Computed values

[r2SCAN] Ge2Ta2O8(SO4) (Cc): energy above hull = 5 meV/atom, cohesive energy = 5.77 eV/atom, density = 4.60 g/cm³, formation energy with spin-orbit coupling = -2.195 eV/atom